Simulation summary

r2SCAN run on triclinic Cd5ZnSe5Te [No. 1], Cl(Se) (site 2 of 5), substitution level 1/10 finished: unit-cell parameter a = 4.366 angstrom, cell parameter along the b axis = 7.113 angstrom, c lattice constant = 11.54 angstrom, ⟨dNN⟩ (dopant site, 4-fold coordination) = 2.759 angstrom, change in cell volume per atom = 1.703 %
r2SCAN run on orthorhombic Zr3N2 [No. 71] finished: unit-cell parameter a = 3.283 angstrom, cell parameter along the b axis = 4.511 angstrom, c lattice constant = 9.900 angstrom, ρ = 6.834 g/cm³, average nearest-neighbor distance ⟨dNN⟩ = 2.263 angstrom, minimum interatomic distance = 2.253 angstrom
r2SCAN run on Ba2InO3F [P4/nmm], +2% biaxial strain in the (001) plane finished: unit-cell parameter a = 4.261 angstrom, c lattice constant = 13.67 angstrom, ρ = 6.109 g/cm³, average nearest-neighbor distance ⟨dNN⟩ = 2.328 angstrom, minimum first-shell distance around F = 2.565 angstrom, longest F–neighbour distance in the first coordination sphere = 3.097 angstrom
PBEsol run on monoclinic Pt5Au [No. 10] finished: unit-cell parameter a = 3.956 angstrom, cell parameter along the b axis = 3.909 angstrom, c lattice constant = 6.267 angstrom, ρ = 21.15 g/cm³, average nearest-neighbor distance ⟨dNN⟩ = 2.766 angstrom, mean nearest-neighbour (NN) distance of gold for a coordination number of 12 = 2.796 angstrom
PBEsol run on trigonal CsRbPdC2 [No. 156] finished: unit-cell parameter a = 5.463 angstrom, c lattice constant = 5.243 angstrom, ρ = 4.275 g/cm³, average nearest-neighbor distance ⟨dNN⟩ = 2.184 angstrom
r2SCAN0 run on pyrite-type nickel diselenide [No. 205] finished: unit-cell parameter a = 6.113 angstrom [lab value: a = 5.96 Å (pyrite)]
r2SCANh run on cubic barium zirconate finished: unit-cell parameter a = 4.196 angstrom [lab value: a = 4.19 Å]
r2SCAN run on pyrite-type lead dioxide [No. 205], Au(Pb), substitution level 1/8 finished: unit-cell parameter a = 5.346 angstrom, ⟨dNN⟩ (dopant site, 6-fold coordination) = 2.041 angstrom, change in cell volume per atom = -1.157 %